{"compound": "K3Sb", "space_group": "No. 194", "method": "r2SCAN meta-GGA", "volume of the unit cell (Z = 2) [Å³]": 344.1, "volume per atom [Å³]": 43.01}
{"compound": "CoNi3B4", "space_group": "No. 6", "method": "PET-OMat-S (machine-learned potential)", "volume of the unit cell [Å³]": 63.70, "number of formula units Z": 1}